{"formula": "VRhP", "sg": "P-62m", "xc": "DFT-r2SCAN", "E_hull [meV/atom]": 35, "cohesive energy per atom [eV atom⁻¹]": 5.37, "Fermi-level density of states [per eV per atom]": 0.11, "bare Sommerfeld coefficient [mJ/(mol K²)]": 0.81, "ρ [g/cm^3]": 7.71}
{"formula": "CaAu₂Si₂", "sg": "I4/mmm", "xc": "DFT-r2SCAN", "E_hull [meV/atom]": 0.0, "cohesive energy per atom [eV atom⁻¹]": 4.16, "Fermi-level density of states [per eV per atom]": 0.26, "bare Sommerfeld coefficient [mJ/(mol K²)]": 3.05, "ρ [g/cm^3]": 8.63, "E_form (SOC) [eV atom⁻¹]": -0.530}